Computed values

r²SCAN predicts that Sc4TaRh5 [P4/mmm] has a resistivity times mean free path along worst axis of 20.1 ×10⁻¹⁶ Ω m².

r²SCAN+rVV10 with HSE06 band edges gives Ge on La's site in La3CuGeSe7 [P63] (in the growth that favours it most) (remark: further charges may be stable) a formation energy with Fermi level at valence band top (charge 0) of 1.70 eV and a formation energy with Fermi level at valence band top (charge -1) of 1.80 eV.

r²SCAN gives Th2CP [R-3m] a field gradient Vzz (Th) of 3.84 ×10²¹ V/m², a field gradient's asymmetry (Th) of 0.00, a quadrupole coupling size (Th) of 289 MHz, a highest NQR line (Th) of 86.7 MHz, a field gradient Vzz (C) of 0.08 ×10²¹ V/m² and a field gradient's asymmetry (C) of 0.00.

r²SCAN+rVV10 predicts that Na2SrI2Br2 [#12] has an energy above hull of 75 meV/atom, a cohesive energy of 3.25 eV/atom, a density of 3.74 g/cm³ and a formation energy with spin-orbit coupling of -1.799 eV/atom.